Simulation summary

We ran DFT-r2SCAN on Ti3NbCN2 (Imm2) and found that its unit cell volume is 159.9 Å³, its number of atoms in the cell is 14 and its volume per atom is 11.42 Å³. We ran WC on tetragonal Cs<sub>2</sub>LiGaI<sub>6</sub> (P4/mmm) and found that its unit cell volume is 373.7 Å³, its number of atoms in the cell is 10 and its volume per atom is 37.37 Å³. We ran DFT-r2SCAN on orthorhombic SiSe<sub>2</sub> (Ibam) and found that its unit cell volume is 367.0 Å³ and its number of atoms in the cell is 12. When Ag2Ga2Se3S (C2) is calculated with DFT-PBEsol, the unit cell volume is 372.8 Å³, the number of formula units Z is 2 and the volume per atom is 23.30 Å³. We ran Tersoff (force field) on Ge3Si (P-4m2) and found that its unit cell volume is 87.74 Å³, its number of atoms in the cell is 4 and its volume per atom is 21.93 Å³. When monoclinic ZrS<sub>3</sub> (P2<sub>1</sub>/m) is calculated with DFT (LDA), the unit cell volume is 156.4 Å³ and the number of atoms in the cell is 8. When triclinic MgCdSi (P1) is calculated with DFT-r2SCAN, the unit cell volume is 1659 Å³, the number of atoms in the cell is 78 and the volume per atom is 21.27 Å³. We ran DFT-PBEsol on hexagonal LaMgGa (P6<sub>3</sub>/mmc) and found that its unit cell volume is 148.7 Å³ and its number of atoms in the cell is 6. When rhombohedral RbRu<sub>2</sub>O<sub>8</sub> (R-3m) is calculated with DFT-r2SCAN, the unit cell volume (hexagonal axes, 33 atoms) is 573.5 Å³. When BaPtF6 (R-3) is calculated with DFT-PBE, the unit cell volume (hexagonal axes, 24 atoms) is 368.2 Å³. We ran r2SCAN+rVV10 on Fe2NI (Pna21) and found that its unit cell volume is 288.2 Å³ and its number of formula units Z is 4. When tetragonal BaVNiSb<sub>2</sub> (I-4m2) is calculated with DFT-r2SCAN, the unit cell volume is 254.6 Å³ and the number of formula units Z is 2. When monoclinic GaBN<sub>2</sub> (Cm) is calculated with DFT-r2SCAN, the unit cell volume (Z = 4) is 136.1 Å³. When TiAgAl (P63/mmc) is calculated with DFT-HSE06, the unit cell volume (Z = 2) is 99.15 Å³ and the volume per atom is 16.52 Å³. When orthorhombic HfSe<sub>2</sub> (Pnma) is calculated with r2SCAN+D3(BJ), the unit cell volume is 244.6 Å³ and the number of formula units Z is 4. We ran DFT-HSE06 on KInRuH6 (P312) and found that its unit cell volume is 116.4 Å³ and its number of atoms in the cell is 9.